Simulation summary

Formula & Space group & Functional & Magnetic moment per formula unit [μB] \\
\hline
SrCaHg2O4 & R-3m & r2SCAN & 0.00 \\
delafossite CoPdO2 & R-3m & r2SCAN & 0.00 \\